DFT results

HoOsB2 (space group Pnma)
functional: r2SCAN with the coupling to phonons
γ (r2SCAN): 5.22 mJ/(mol K²)

La5Lu3O12 (space group Pm)
functional: r²SCAN
mean La–neighbor distance (6 nearest neighbors): 2.463 Å
mean Lu–neighbor distance (6 nearest neighbors): 2.350 Å

VO2 (space group Cmcm), (110) face, 9.3 Å thick
functional: HSE
computed energy band gap: 1.7 eV
expt.: bulk VO2 (phase not stated): optical gap = 0.6 eV (semiconducting low-temperature phase, approximate, gradual absorption edge, optical absorption)

Y6MgSi2Se14 (space group P3)
functional: r²SCAN
effective mass of conduction electrons within the a–b plane: 0.98 m_0
effective mass of electrons along the crystallographic c axis: 0.81 m_0

BaGeS3 (space group P21/c)
functional: r2SCAN+rVV10
hole effective mass at 2° from the normal to the ab plane: 0.90 m_0
b-axis hole mass mh,b: 2.8 m_0
hole mass 2° off the a-axis: 4.4 m_0

TbRhSi3 (space group I4mm), electrons as charge carriers
functional: r2SCAN+SOC
remark: The undoped crystal's own electrons and holes change the coefficient by 10 μV/K or more up to 10²¹ per cm³ at 300 K, up to 10²¹ at 600 K and up to 10²¹ at 900 K, and the second set's often at heavier doping and lower temperature too. Those values, of which some even have their sign reversed, hang on the overlap, and on giving electrons and holes the same relaxation time. In the DFT code and without spin-orbit coupling, HSE06 gives these bands no gap
Seebeck coefficient S at T = 900 K and doping concentration 1e+18 cm⁻³: 5 μV K⁻¹
Seebeck coefficient S at T = 900 K and doping concentration 1e+19 cm⁻³: 5 μV K⁻¹
Seebeck coefficient S at T = 900 K and doping concentration 1e+20 cm⁻³: 5 μV K⁻¹
Seebeck coefficient S at T = 900 K and doping concentration 1e+21 cm⁻³: 4 μV K⁻¹

Ta2Nb2CN (space group P3m1), -1% biaxial strain in the (11-20) plane
functional: PET-OMat-S (machine-learned potential)
strain energy per atom: 4.003 meV/atom
mean in-plane normal stress in the tension-positive convention: -4.629 GPa

InAlN2 (space group Pna21), Al-on-In antisite, atomic chemical potentials pinned by the products of host decomposition
functional: r2SCAN with HSE06 band edges
formation energy (EF = Eg/2): 0.40 eV

VS2 (space group R-3m)
functional: r2SCAN+rVV10
average Bader volume of V: 8.6 Å³
average Bader volume of S: 22.8 Å³

ZnCr2Se4 (space group Fd-3m), at a temperature of 600 K
functional: r²SCAN
50% thermal conductivity accumulation frequency at 100 nm grain size: 61 cm-1
90% thermal conductivity accumulation frequency at 100 nm grain size: 136 cm-1

BN (space group F-43m), C on N's site next to a vacancy of B
functional: PBE0
remark: C_N–v_B can rearrange into a lower defect
binding energy for C_N× + V_B× → (C_N–V_B)× (energy cost of separating the pair): 2.14 eV
binding energy for C_N′ + V_B× → (C_N–V_B)′ (energy cost of separating the pair): 1.06 eV
binding energy for C_N′ + V_B′ → (C_N–V_B)′′ (energy cost of separating the pair): 0.62 eV

Nb4Rh3Ir (space group Pmmm)
functional: r²SCAN
absorption cross section per unit volume of a small sphere in water from 400 to 700 nm: 9.3 μm²/μm³
absorption cross section per unit volume of a small sphere in water from 700 to 1350 nm: 5.3 μm²/μm³

CuZn (110) on an O-terminated PtCoO2 (0001) substrate
functional: r2SCAN+rVV10
remark: this method failed its lab check
work of interfacial separation per unit area: 2.83 J/m^2
Wad (capped at 2γ_metal): 2.83 J/m^2
contact angle: 41 °

InP2S6 (space group R3), at a temperature of 300 K
functional: r2SCAN+rVV10
remark: metallic, and in good metals electrons carry most of the heat; the lattice part leaves out scattering by electrons, so may be too high
lattice contribution to the thermal conductivity parallel to a: 3.2 W/(m·K)
b-axis lattice thermal conductivity: 3.2 W/(m·K)
κL,c: 0.95 W/(m·K)

ZrV(PO4)3 (space group R3c)
functional: r²SCAN
mean atomic volume: 14 Å³ per atom

BaMgAl (space group I4/mmm)
functional: r²SCAN
reflectivity at 450 nm: 56 %
reflectivity at 550 nm: 56 %
reflectivity at 633 nm: 59 %
reflectivity at 650 nm: 57 %